Simulation summary

Compound  Symmetry  Method  Volume [Å³ per atom]
Pd₈SnTe₂  C2/m  r2SCAN meta-GGA  17.2